Calculated properties

At the r2SCAN level, Ti2Rh2CoNi3 in Fmmm (remark: another spin order may be lower) shows a magnetic moment of 2.34 μB/formula unit. At the r2SCAN level, LiPtCrO4 in Imma shows a magnetic moment of 0.00 μB/formula unit.